Simulation summary

r²SCAN run on Fe4O5 (space group Cmcm) finished: average discharge voltage to a 0.05 V cutoff vs. Li metal = 1.54 V, capacity for lithium uptake on discharge to 0.05 V = 883 mAh/g, ΔV/V (Li half-cell, discharged to 0.05 V) = 90 %
r²SCAN run on NiP3 (space group Im-3) finished: average discharge voltage to a 0.05 V cutoff vs. Li metal = 0.92 V, capacity for lithium uptake on discharge to 0.05 V = 1591 mAh/g, ΔV/V (Li half-cell, discharged to 0.05 V) = 214 %